Simulation summary

1. KNaPrTaO5 (P4/nmm, No. 129): r2SCAN shifted to the HSE06 gap long-wavelength refractive index 1.83, high-frequency dielectric constant 3.35, refractive index at a wavelength of 589 nm 1.86, double refraction at long wavelengths 0.005, optical anisotropy Δn (589 nm) 0.007, Abbe value 43
2. C17H12N2O (P-1, No. 2): r2SCAN+rVV10 shifted to the HSE06 gap long-wavelength refractive index 1.92, high-frequency dielectric constant 3.68, refractive index at a wavelength of 589 nm 2.07, double refraction at long wavelengths 0.582, optical anisotropy Δn (589 nm) 0.839, threshold energy for direct absorption of 1 per micrometer 2.93 eV